Calculations on Mg6AgAl2 [P-62m] with r2SCAN (remark: metallic, and in good metals electrons carry most of the heat) yield a Pugh's ratio B/G of 2.13, a longitudinal speed of sound of 5.50 km/s, a speed of sound (transverse waves) of 2.96 km/s, an average sound velocity of 3.30 km/s, a T_Debye of 362 K and a κ_min of 0.86 W m⁻¹ K⁻¹.
With perturbation theory (r²SCAN), we obtain for cubic barium metastannate a high-frequency dielectric constant used as input to AMSET of 4.3.
With r2SCAN, we obtain for La2RhGe [P21/m] a ⟨V_Bader⟩(La) of 24.9 Å3, a ⟨V_Bader⟩(Rh) of 27.9 Å3 and a ⟨V_Bader⟩(Ge) of 27.9 Å3.
Calculations on K2AgGeBr5 [Cmc21] with r²SCAN+rVV10 yield a 3p orbital population per K atom (occupied states) of 6.0, a barycentre of the filled part of the K 3p band referenced to the valence band edge Ev of -12.99 eV, a 4d orbital population per Ag atom (occupied states) of 9.9, a barycentre of the filled part of the Ag 4d band referenced to the valence band edge Ev of -2.30 eV, a 4s orbital population per Ge atom (occupied states) of 2.0 and a barycentre of the filled part of the Ge 4s band referenced to the valence band edge Ev of -6.61 eV.
With r2SCAN, we obtain for BaVO3 [P63/mmc] a crystallographic density Dx of 6.18 g/cm3, a signed distance to the hull of all other phases (positive above) of 40 meV per atom, an E_coh per atom of 6.04 eV atom⁻¹ and a N(EF) of 0.12 per eV per atom.
Calculations on Ag4TeO5 [C2/c] with r2SCAN yield a formation enthalpy of -0.54 eV atom⁻¹.
Calculations on CrVW2O8 [C2/m] with r²SCAN+U yield a formation enthalpy of -2.30 eV atom⁻¹.
With r²SCAN+rVV10, we obtain for C12H7FeNO3S3 [P21] a shortest H–C distance of 1.08 angstrom, a shortest C–O distance of 1.15 angstrom, a shortest N–C distance of 1.35 angstrom, a NN C–C separation of 1.38 angstrom, a shortest C–S distance of 1.68 angstrom and a shortest Fe–C distance of 1.74 angstrom.